Formula, Symmetry, measured, Method, Remark, Result
LaScPtNiZn4, Amm2, -, PBEsol+DMFT, -, electronic specific-heat coefficient γ 8.832 mJ/(mol K²)
potassium lanthanum tetraphosphate (KLaP4O12), "P2_1, No. 4", -, r²SCAN, -, S_vib(50 K) 31 J/(mol K); S_vib(100 K) 97 J/(mol K); S_vib(200 K) 223 J/(mol K); S_vib(298 K) 326 J/(mol K); S_vib(600 K) 563 J/(mol K); S_vib(1000 K) 770 J/(mol K)
Ba2ZnSbN, "P2_1/m, No. 11", -, r2SCAN+rVV10, -, S_vib(50 K) 31.5 J/(mol K); S_vib(100 K) 82.0 J/(mol K); S_vib(200 K) 151.5 J/(mol K); S_vib(298 K) 197.0 J/(mol K); S_vib(600 K) 281.0 J/(mol K); S_vib(1000 K) 344.0 J/(mol K)
Rb2TlPuSe4, "P2/m, No. 10", -, r2SCAN+rVV10, -, ΔE_hull 69 meV per atom; cohesive energy Ec 3.57 eV/atom; D(EF) 0.29 per eV per atom; bare electronic specific heat coefficient γ 5.52 mJ/(mol K²); crystallographic density Dx 6.20 g cm⁻³; formation energy with SOC -1.240 eV/atom
Ca2Au3Ga4Sb, P-4m2, -, r²SCAN, -, ΔE_hull 80 meV per atom; cohesive energy Ec 3.36 eV/atom; D(EF) 0.31 per eV per atom; bare electronic specific heat coefficient γ 7.3 mJ/(mol K²); crystallographic density Dx 8.40 g cm⁻³; formation energy with SOC -0.546 eV/atom
rubidium ozonide (RbO3), "P2_1/c, No. 14", -, r²SCAN, -, S_vib(50 K) 22.0 J/(mol K); S_vib(100 K) 56.8 J/(mol K); S_vib(200 K) 103.2 J/(mol K); S_vib(298 K) 134.0 J/(mol K); S_vib(600 K) 194.4 J/(mol K); S_vib(1000 K) 242.8 J/(mol K)
Sr6CdHf(BO3)6, R-3, -, r²SCAN, -, molar heat capacity at constant volume at 50 K 115 J/(mol K); molar heat capacity at constant volume at 100 K 278 J/(mol K); molar heat capacity at constant volume at 200 K 451 J/(mol K); molar heat capacity at constant volume at 298 K 547 J/(mol K); molar heat capacity at constant volume at 600 K 691 J/(mol K); molar heat capacity at constant volume at 1000 K 752 J/(mol K)
La2Fe2MnRhSi4, "C222, No. 21", -, PBEsol+DMFT, -, electronic specific-heat coefficient γ 28.92 mJ/(mol K²)
CaCuZn3, Cmcm, -, r²SCAN, -, ΔE_hull 56 meV per atom; cohesive energy Ec 2.28 eV/atom; D(EF) 0.36 per eV per atom; bare electronic specific heat coefficient γ 4.20 mJ/(mol K²); crystallographic density Dx 5.80 g cm⁻³
LiAl4O5(OH)3, "R3m, No. 160", -, "r2SCAN, harmonic", -, r2SCAN first phonon gap ω_top/ω_bottom (no gap = 1) 1.41; zero-point energy (r2SCAN) 120.0 meV per atom; phonon entropy at 298 K calculated with r2SCAN 152 J/(mol K)
CaNb4O6, "P4/mmm, No. 123", -, r²SCAN, -, ΔE_hull 94 meV per atom; cohesive energy Ec 6.65 eV/atom; D(EF) 0.20 per eV per atom; bare electronic specific heat coefficient γ 5.3 mJ/(mol K²); crystallographic density Dx 6.07 g cm⁻³
Nb3Al, P4/mmm, "Nb3Al (A15, Pm-3n): Sommerfeld coefficient 43.2 mJ/(mol K²)", PBEsol+DMFT, -, electronic specific-heat coefficient γ 7.420 mJ/(mol K²)
UNiB4, "I4/mmm, No. 139", -, r²SCAN, -, ΔE_hull 0.0 meV per atom; cohesive energy Ec 6.34 eV/atom; D(EF) 0.49 per eV per atom; bare electronic specific heat coefficient γ 6.96 mJ/(mol K²); crystallographic density Dx 9.44 g cm⁻³; formation energy with SOC -0.542 eV/atom
Au2Zn8Ga, "C2/m, No. 12", -, r²SCAN, -, ΔE_hull 65 meV per atom; cohesive energy Ec 2.02 eV/atom; D(EF) 0.27 per eV per atom; bare electronic specific heat coefficient γ 6.9 mJ/(mol K²); crystallographic density Dx 9.74 g cm⁻³; formation energy with SOC -0.072 eV/atom
glassy Si0.74Al0.26O0.99N0.58, -, -, r2SCAN+rVV10, a learned potential made the glass, S_vib(300 K) 1.44 k_B per atom; zero point energy EZP 104 meV per atom
Ti2Pd2InSb, I-42d, -, r²SCAN, -, S_vib(50 K) 18.0 J/(mol K); S_vib(100 K) 63.6 J/(mol K); S_vib(200 K) 144.0 J/(mol K); S_vib(298 K) 198.6 J/(mol K); S_vib(600 K) 300.0 J/(mol K); S_vib(1000 K) 375.6 J/(mol K)
Hf2MoAu, "Fm-3m, No. 225", -, PBEsol+DMFT, -, electronic specific-heat coefficient γ 8.000 mJ/(mol K²)
LaRh2Cu4, "I4/mmm, No. 139", -, PBEsol+DMFT, -, electronic specific-heat coefficient γ 19.236 mJ/(mol K²)
calcium peroxide (CaO2), "C2/c, No. 15", -, r²SCAN, -, molar heat capacity at constant volume at 50 K 5.1 J/(mol K); molar heat capacity at constant volume at 100 K 23.7 J/(mol K); molar heat capacity at constant volume at 200 K 48.9 J/(mol K); molar heat capacity at constant volume at 298 K 59.4 J/(mol K); molar heat capacity at constant volume at 600 K 69.9 J/(mol K); molar heat capacity at constant volume at 1000 K 72.9 J/(mol K)
Ba5IrBi2, "Pnma, No. 62", -, r2SCAN+rVV10, -, ΔE_hull 0.0 meV per atom; cohesive energy Ec 3.84 eV/atom; D(EF) 0.20 per eV per atom; bare electronic specific heat coefficient γ 3.76 mJ/(mol K²); crystallographic density Dx 6.86 g cm⁻³; formation energy with SOC -0.840 eV/atom
LaMg4Zn2, P42/mnm, -, r²SCAN, -, ΔE_hull 18 meV per atom; cohesive energy Ec 2.15 eV/atom; D(EF) 0.46 per eV per atom; bare electronic specific heat coefficient γ 7.56 mJ/(mol K²); crystallographic density Dx 3.87 g cm⁻³
Sb4As2Se3, "C2/m, No. 12", -, r2SCAN+rVV10, -, ΔE_hull 76 meV per atom; cohesive energy Ec 2.91 eV/atom; D(EF) 0.04 per eV per atom; bare electronic specific heat coefficient γ 0.81 mJ/(mol K²); crystallographic density Dx 5.83 g cm⁻³; formation energy with SOC -0.086 eV/atom
melt-quenched amorphous Fe67B33 (at.%), -, -, r²SCAN, a learned potential made the glass, S_vib(300 K) 2.62 k_B per atom; zero point energy EZP 57.7 meV per atom
MgTiIn2, "P4/mmm, No. 123", -, r²SCAN, -, molar heat capacity at constant volume at 50 K 31.2 J/(mol K); molar heat capacity at constant volume at 100 K 66.8 J/(mol K); molar heat capacity at constant volume at 200 K 89.2 J/(mol K); molar heat capacity at constant volume at 298 K 94.8 J/(mol K); molar heat capacity at constant volume at 600 K 98.4 J/(mol K); molar heat capacity at constant volume at 1000 K 99.2 J/(mol K)